| compound | space group | functional | remark | result |
|---|---|---|---|---|
| FeV(PO4)2F2 | P-1 | r2SCAN+U | - | MFA critical temperature T_c 32 K; Curie-Weiss temperature θ_CW -33 K; bandwidth of spin-wave excitations 3.4 meV; maximum spin wave speed c_max 2.4 km s⁻¹; minimum magnon velocity v_min 0.28 km s⁻¹ |
| Si:H glass (10 at.% H, density 2.382 g/cm³) | - | r2SCAN+rVV10 | a learned potential made the glass | Young's modulus (Y) 115.617 GPa; mean bond length ⟨d⟩ 2.339 Å; ΔE_form 0.272 eV/atom; mean normal stress (positive in compression) 3.137 GPa |